## TaWMo₂ [Immm, no. 71]
DFT (r2SCAN) results
convex hull distance ΔE_hull: 39 meV per atom
cohesive energy of the solid: 6.90 eV per atom
DOS(E_F): 0.38 per eV per atom
band-structure Sommerfeld coefficient γ_band: 3.60 mJ/(mol K²)
theoretical density: 14.26 g/cm^3
formation energy with SOC: -0.103 eV per atom

## Sr2IrGa2 [C2/m]
DFT (r2SCAN) results
convex hull distance ΔE_hull: 29 meV per atom
cohesive energy of the solid: 3.82 eV per atom
DOS(E_F): 0.54 per eV per atom
band-structure Sommerfeld coefficient γ_band: 6.40 mJ/(mol K²)
theoretical density: 6.56 g/cm^3
formation energy with SOC: -0.531 eV per atom

## SrNiIrP₂ [I-4m2, no. 119]
DFT (r2SCAN) results
convex hull distance ΔE_hull: 101 meV per atom
cohesive energy of the solid: 4.93 eV per atom
DOS(E_F): 0.60 per eV per atom
band-structure Sommerfeld coefficient γ_band: 7.05 mJ/(mol K²)
theoretical density: 7.42 g/cm^3
formation energy with SOC: -0.854 eV per atom

## La4YSe5 [I4/m]
r2SCAN+rVV10 results
convex hull distance ΔE_hull: 13 meV per atom
cohesive energy of the solid: 5.69 eV per atom
DOS(E_F): 0.59 per eV per atom
band-structure Sommerfeld coefficient γ_band: 13.9 mJ/(mol K²)
theoretical density: 6.35 g/cm^3

## RbCuPuBr6 [C2/c]
r2SCAN+U+rVV10 results
convex hull distance ΔE_hull: 67 meV per atom
DOS(E_F): 0.57 per eV per atom
band-structure Sommerfeld coefficient γ_band: 12.06 mJ/(mol K²)
theoretical density: 4.61 g/cm^3
formation energy with SOC: -1.414 eV per atom

## Mn₃Al₂B₂ [Cmmm, no. 65]
DFT (r2SCAN) results
convex hull distance ΔE_hull: 33 meV per atom
cohesive energy of the solid: 4.53 eV per atom
DOS(E_F): 0.38 per eV per atom
band-structure Sommerfeld coefficient γ_band: 6.23 mJ/(mol K²)
theoretical density: 5.22 g/cm^3

## LaSc₂O₄ [Cmcm, no. 63]
DFT (r2SCAN) results
convex hull distance ΔE_hull: 71 meV per atom
cohesive energy of the solid: 6.93 eV per atom
DOS(E_F): 0.20 per eV per atom
band-structure Sommerfeld coefficient γ_band: 3.22 mJ/(mol K²)
theoretical density: 5.46 g/cm^3

## MnTiTe₃ [R-3, no. 148]
r2SCAN+rVV10 results
convex hull distance ΔE_hull: 66 meV per atom
cohesive energy of the solid: 3.84 eV per atom
DOS(E_F): 0.09 per eV per atom
band-structure Sommerfeld coefficient γ_band: 1.10 mJ/(mol K²)
theoretical density: 6.12 g/cm^3
formation energy with SOC: -0.653 eV per atom

## BaCo₂B₂ [I4/mmm, no. 139]
DFT (r2SCAN) results
convex hull distance ΔE_hull: 12 meV per atom
cohesive energy of the solid: 5.00 eV per atom
DOS(E_F): 0.34 per eV per atom
band-structure Sommerfeld coefficient γ_band: 3.95 mJ/(mol K²)
theoretical density: 6.16 g/cm^3

## Y₇Ni₁₆ [I-42m, no. 121]
DFT (r2SCAN) results
convex hull distance ΔE_hull: 1 meV per atom
cohesive energy of the solid: 4.86 eV per atom
DOS(E_F): 0.82 per eV per atom
band-structure Sommerfeld coefficient γ_band: 44.4 mJ/(mol K²)
theoretical density: 7.34 g/cm^3

## Sc₂Mg₂Ru [I4/mmm, no. 139]
DFT (r2SCAN) results
convex hull distance ΔE_hull: 0.0 meV per atom
cohesive energy of the solid: 3.90 eV per atom
DOS(E_F): 0.45 per eV per atom
band-structure Sommerfeld coefficient γ_band: 5.25 mJ/(mol K²)
theoretical density: 3.86 g/cm^3

## Zr₃Fe₈Ge [R3m, no. 160]
DFT (r2SCAN) results
convex hull distance ΔE_hull: 115 meV per atom
cohesive energy of the solid: 5.01 eV per atom
DOS(E_F): 0.38 per eV per atom
band-structure Sommerfeld coefficient γ_band: 10.7 mJ/(mol K²)
theoretical density: 7.63 g/cm^3

## Ba₂AuGaTe₅ [Cmc2₁, no. 36]
r2SCAN+rVV10 results
convex hull distance ΔE_hull: 105 meV per atom
cohesive energy of the solid: 3.63 eV per atom
DOS(E_F): 0.14 per eV per atom
band-structure Sommerfeld coefficient γ_band: 2.97 mJ/(mol K²)
theoretical density: 6.44 g/cm^3
formation energy with SOC: -0.975 eV per atom

## YCoZn₄ [F-43m, no. 216]
DFT (r2SCAN) results
convex hull distance ΔE_hull: 126 meV per atom
cohesive energy of the solid: 2.64 eV per atom
DOS(E_F): 0.08 per eV per atom
band-structure Sommerfeld coefficient γ_band: 1.20 mJ/(mol K²)
theoretical density: 7.31 g/cm^3

## SrCuAl₃ [I4mm, no. 107]
DFT (r2SCAN) results
convex hull distance ΔE_hull: 22 meV per atom
cohesive energy of the solid: 3.59 eV per atom
DOS(E_F): 0.34 per eV per atom
band-structure Sommerfeld coefficient γ_band: 4.05 mJ/(mol K²)
theoretical density: 3.81 g/cm^3

## V₄AsPN₂ [P-6m2, no. 187]
DFT (r2SCAN) results
convex hull distance ΔE_hull: 141 meV per atom
cohesive energy of the solid: 5.25 eV per atom
DOS(E_F): 0.68 per eV per atom
band-structure Sommerfeld coefficient γ_band: 12.80 mJ/(mol K²)
theoretical density: 6.08 g/cm^3

## Ag₂CuAuO₄ [Immm, no. 71]
r2SCAN+rVV10 results
convex hull distance ΔE_hull: 118 meV per atom
cohesive energy of the solid: 3.49 eV per atom
DOS(E_F): 0.07 per eV per atom
band-structure Sommerfeld coefficient γ_band: 1.44 mJ/(mol K²)
theoretical density: 8.04 g/cm^3
formation energy with SOC: -0.289 eV per atom

## RuIr [Pmma, no. 51]
DFT (r2SCAN) results
convex hull distance ΔE_hull: 0.0 meV per atom
cohesive energy of the solid: 6.76 eV per atom
DOS(E_F): 0.87 per eV per atom
band-structure Sommerfeld coefficient γ_band: 4.08 mJ/(mol K²)
theoretical density: 17.59 g/cm^3
formation energy with SOC: -0.057 eV per atom

## Sc₃CoAg [Fmmm, no. 69]
DFT (r2SCAN) results
convex hull distance ΔE_hull: 76 meV per atom
cohesive energy of the solid: 4.11 eV per atom
DOS(E_F): 0.60 per eV per atom
band-structure Sommerfeld coefficient γ_band: 7.05 mJ/(mol K²)
theoretical density: 5.17 g/cm^3

## La₈PtAg₂ [C2/m, no. 12]
DFT (r2SCAN) results
convex hull distance ΔE_hull: 35 meV per atom
cohesive energy of the solid: 4.22 eV per atom
DOS(E_F): 0.81 per eV per atom
band-structure Sommerfeld coefficient γ_band: 21.0 mJ/(mol K²)
theoretical density: 7.36 g/cm^3
formation energy with SOC: -0.315 eV per atom

## Zr₇In [Fm-3m, no. 225]
DFT (r2SCAN) results
convex hull distance ΔE_hull: 82 meV per atom
cohesive energy of the solid: 5.35 eV per atom
DOS(E_F): 1.22 per eV per atom
band-structure Sommerfeld coefficient γ_band: 22.96 mJ/(mol K²)
theoretical density: 6.81 g/cm^3

## NaPtIn5 [P4/mmm]
DFT (r2SCAN) results
convex hull distance ΔE_hull: 33 meV per atom
cohesive energy of the solid: 3.02 eV per atom
DOS(E_F): 0.36 per eV per atom
band-structure Sommerfeld coefficient γ_band: 5.95 mJ/(mol K²)
theoretical density: 8.02 g/cm^3
formation energy with SOC: -0.333 eV per atom

## Ti3NbGa2 [P-3m1]
DFT (r2SCAN) results
convex hull distance ΔE_hull: 0.0 meV per atom
cohesive energy of the solid: 4.83 eV per atom
DOS(E_F): 0.68 per eV per atom
band-structure Sommerfeld coefficient γ_band: 9.60 mJ/(mol K²)
theoretical density: 6.46 g/cm^3

## CsNa₂Cu₂Cl₆ [P-1, no. 2]
r2SCAN+rVV10 results
convex hull distance ΔE_hull: 93 meV per atom
cohesive energy of the solid: 3.22 eV per atom
DOS(E_F): 0.56 per eV per atom
band-structure Sommerfeld coefficient γ_band: 14.4 mJ/(mol K²)
theoretical density: 2.95 g/cm^3